Simulation summary

| Compound | Space group | Case | Method | Remark | Result |
|---|---|---|---|---|---|
| BeHg2ZnTe4 | No. 160 | +2.4% biaxial strain parallel to (10-10), zero out-of-plane strain | DFT (PBEsol) | - | lowest optical phonon at the zone centre (negative if imaginary) 21.54 cm⁻¹ |
| Mg3Cu2In | No. 123 | +1.5% biaxial strain parallel to (001), zero out-of-plane strain | DFT (PBEsol) | - | lowest optical phonon at the zone centre (negative if imaginary) 54.96 cm⁻¹ |
| Mg3CdTe4 | No. 215 | - | PET-OMat-S+D3(BJ) (machine-learned potential) | - | lowest optical phonon at the zone centre (negative if imaginary) 33.42 cm⁻¹ |
| alpha2-trititanium aluminide | - | - | PET-OMAD-S (machine-learned potential) | - | lowest optical phonon at the zone centre (negative if imaginary) 39.87 cm⁻¹ |
| Ti2SnN | R-3m | - | HISS | - | lowest optical phonon at the zone centre (negative if imaginary) 103.9 cm⁻¹ |
| Cs2HgPo2 | No. 12 | - | PET-MAD-S 1.6 (machine-learned potential) | doubtful: it relaxed to a cell whose proportions differ from the given one's by over 8% | lowest optical phonon at the zone centre (negative if imaginary) 12.00 cm⁻¹ |
| AsNS2F6 | No. 12 | 1.5 GPa | HSE06+D3(BJ) | - | lowest optical phonon at the zone centre (negative if imaginary) 63.62 cm⁻¹ |
| Zn5STe4 | No. 160 | +1.12% shear, axes [11-20] and [0001] | DFT (PBEsol) | - | lowest optical phonon at the zone centre (negative if imaginary) 30.30 cm⁻¹ |
| GaB2NAs2 | No. 156 | 1.5 GPa | DFT (PBEsol) | - | lowest optical phonon at the zone centre (negative if imaginary) 103.7 cm⁻¹ |
| Ag5Sn | R32 | +3.6% biaxial strain in the (10-10) plane | DFT (r2SCAN) | - | lowest optical phonon at the zone centre (negative if imaginary) 44.46 cm⁻¹ |
| CsK2Br3 | No. 164 | - | DFT (PBEsol) | - | lowest optical phonon at the zone centre (negative if imaginary) 45.08 cm⁻¹; mean electronic relative permittivity 2.653; long-wavelength refractive index (mean over directions) 1.629; birefringence (extraordinary less ordinary index) 0.007 |
| Nb5Mn | No. 65 | - | DFT (r2SCAN) | - | lowest optical phonon at the zone centre (negative if imaginary) 129.9 cm⁻¹ |